First-principles data

trigonal CeCm2O6 in P-3m1
functional: HSE06 hybrid DFT
theoretical E_gap: 0.1 eV

trigonal B3P2Sb in P3m1, (0001) in-plane biaxial strain of +0.5%
functional: DFT-LDA
theoretical E_gap: 0.4 eV

Al(SeH)Se in Pm
functional: HSE06 hybrid DFT
theoretical E_gap: 3.8 eV

tetragonal MoLaN3 in P4mm
functional: HSE06 hybrid DFT
theoretical E_gap: 0.0 eV

orthorhombic Al2Cu12MgLi in Imm2, (010) in-plane biaxial strain of +1.6%
functional: r2SCAN meta-GGA
theoretical E_gap: 0.0 eV

orthorhombic CdAsP in I212121
functional: r2SCAN+rVV10
theoretical E_gap: 0.8 eV

orthorhombic GaSeF in Pnnm, nanosheet, 2L
functional: HSE06+D3
theoretical E_gap: 4.0 eV

Bi12CoO20 in I23
functional: HSE06 hybrid DFT
theoretical E_gap: 2.3 eV

orthorhombic PbNb6Ti in Amm2
functional: SCAN
theoretical E_gap: 0.0 eV

Mo5B2As in I4/mcm
functional: PBEsol+DMFT
theoretical E_gap: 0.0 eV

tetragonal TlCs4F5 in I4
functional: HSE06 hybrid DFT
theoretical E_gap: 5.9 eV

cubic Al2MnV in F-43m, uniaxial strain ε = -1% along [110]
functional: HISS
theoretical E_gap: 0.2 eV